Calculated properties

Crystal; Symmetry; Theory; Unit cell volume [Å³]; Number of atoms in the cell
Li3TaS4; Pmn21; r²SCAN; 349.3; 16